When p-type conduction in ScAlCO in P6_3mc is calculated with HSE06+SOC, the Seebeck coefficient at 900 K and a carrier concentration of 1e+18 cm⁻³ is 717 uV/K, the Seebeck coefficient at 900 K and a carrier concentration of 1e+19 cm⁻³ is 519 uV/K, the Seebeck coefficient at 900 K and a carrier concentration of 1e+20 cm⁻³ is 322 uV/K and the Seebeck coefficient at 900 K and a carrier concentration of 1e+21 cm⁻³ is 141 uV/K. When crystalline Ru3Pt on a-ZrO2, with 7 interfacial O atoms per nm² is calculated with r2SCAN (remark: a learned potential made the glass), the separated-electrode WF is 6.292 eV and the unrelaxed W_sep is 1.437 J/m2. We ran r2SCAN+U on Li5MoO5 in C2/m and found that its electron effective mass along b is 0.81 m₀ and its electron effective mass at 27° from c* is 1.0 m₀. When In2USnTe4 in P2/m is calculated with r2SCAN+rVV10, the Sn 5s PDOS per atom integrated over occupied states is 1.9, the barycentre of the filled part of the Sn 5s band referenced to the Fermi energy is -6.05 eV, the Sn 5p PDOS per atom integrated over occupied states is 1.9, the Te 5s PDOS per atom integrated over occupied states is 1.7, the barycentre of the filled part of the Te 5s band referenced to the Fermi energy is -11.22 eV and the Te 5p PDOS per atom integrated over occupied states is 4.3.